First-principles data

Task: estimate the r²SCAN result for a dilute Sb solute in Co15B16Sb [Cm].
Answer: dopant solution energy 6.34 eV, dopant solution energy at the solubility limit 6.34 eV and volume change per dopant atom 11.6 Å^3